## hexagonal Rh3ZrGe2 (space group #194)
r2SCAN results
L* value: 72
a*: 1
CIE b*: -4
chroma (C*_ab): 4

## orthorhombic Y4LaTe5 (space group #71)
r2SCAN+rVV10 results
L* value: 57
a*: 17
CIE b*: 29
chroma (C*_ab): 34

## Y2Zr (space group I4/mmm)
r2SCAN results
L* value: 79
a*: 0.00
CIE b*: 4
chroma (C*_ab): 4

## orthorhombic NiSc3B7 (space group #63)
r2SCAN results
L* value: 70
a*: -1
CIE b*: 1
chroma (C*_ab): 2

## orthorhombic Cu2Ca3 (space group #36)
r2SCAN+rVV10 results
L* value: 87
a*: 0.00
CIE b*: 9
chroma (C*_ab): 9

## hexagonal Ga6Au3Sr2 (space group #189)
r2SCAN results
L* value: 81
a*: 5
CIE b*: 4
chroma (C*_ab): 6

## tetragonal Ga4Au3AgY2 (space group #115)
r2SCAN results
L* value: 78
a*: -1
CIE b*: 8
chroma (C*_ab): 8

## orthorhombic Pt3Ti2Si4 (space group #64)
r2SCAN results
L* value: 77
a*: 1
CIE b*: 5
chroma (C*_ab): 5

## hexagonal Ga3Ti3Sc (space group #176)
r2SCAN results
L* value: 78
a*: 2
CIE b*: -1
chroma (C*_ab): 2

## rhombohedral Ga2Ir2Ta2Zr (space group #166)
r2SCAN results
L* value: 74
a*: 0.00
CIE b*: -4
chroma (C*_ab): 4

## orthorhombic Al2ZnSr (space group #63)
r2SCAN results
L* value: 80
a*: 0.00
CIE b*: -3
chroma (C*_ab): 3

## YZrAu2 (space group Amm2)
r2SCAN results
L* value: 78
a*: -4
CIE b*: 9
chroma (C*_ab): 10

## hexagonal Al2Ga6Zn (space group #187)
r2SCAN results
L* value: 98
a*: 0.00
CIE b*: 0.00
chroma (C*_ab): 0.00

## orthorhombic Ga3NiSc (space group #62)
r2SCAN results
L* value: 76
a*: 4
CIE b*: -4
chroma (C*_ab): 5

## trigonal Y3As2S (space group #164)
r2SCAN results
L* value: 58
a*: 0.00
CIE b*: -9
chroma (C*_ab): 9

## orthorhombic NiTa2B3 (space group #69)
r2SCAN results
L* value: 74
a*: 0.00
CIE b*: 2
chroma (C*_ab): 2

## tetragonal Rh2Nb2Mg (space group #127)
r2SCAN results
L* value: 79
a*: 1
CIE b*: 1
chroma (C*_ab): 2

## orthorhombic Zn2MgSc (space group #63)
r2SCAN results
L* value: 77
a*: 3
CIE b*: 2
chroma (C*_ab): 3

## trigonal Ga6CuPd2 (space group #164)
r2SCAN results
L* value: 83
a*: 8
CIE b*: -5
chroma (C*_ab): 9

## SrNiRhP2 (space group I-4m2)
r2SCAN results
L* value: 67
a*: 8
CIE b*: 5
chroma (C*_ab): 9

## Sr2MgRhZn6 (space group R-3m)
r2SCAN results
L* value: 82
a*: 6
CIE b*: 11
chroma (C*_ab): 13

## SrZn2 (space group P6/mmm)
r2SCAN results
L* value: 85
a*: 1
CIE b*: 2
chroma (C*_ab): 2

## orthorhombic ZnAgSr (space group #62)
r2SCAN results
L* value: 86
a*: -2
CIE b*: -1
chroma (C*_ab): 3

## cubic MnCu4Cl6F (space group #216)
r2SCAN+U results
L* value: 35
a*: -1
CIE b*: -3
chroma (C*_ab): 3

## tetragonal RuVNb2 (space group #123)
r2SCAN results
L* value: 84
a*: 0.00
CIE b*: 5
chroma (C*_ab): 5

## tetragonal Pt4Pd3Ti (space group #139)
r2SCAN results
L* value: 86
a*: 1
CIE b*: 4
chroma (C*_ab): 4

## Y2NiAg (space group P4/mmm)
r2SCAN results
L* value: 72
a*: -2
CIE b*: 6
chroma (C*_ab): 6

## tetragonal Al2GaCu9 (space group #123)
r2SCAN results
L* value: 78
a*: 13
CIE b*: 1
chroma (C*_ab): 13

## BaPdAuGa2 (space group P4/nmm)
r2SCAN results
L* value: 86
a*: -2
CIE b*: 12
chroma (C*_ab): 12

## hexagonal In3Pd3Mg2 (space group #193)
r2SCAN results
L* value: 87
a*: 1
CIE b*: 4
chroma (C*_ab): 4

## tetragonal Zn2CuSc3 (space group #123)
r2SCAN results
L* value: 73
a*: 1
CIE b*: 2
chroma (C*_ab): 2

## tetragonal SnPd6Zr (space group #123)
r2SCAN results
L* value: 83
a*: -4
CIE b*: -1
chroma (C*_ab): 4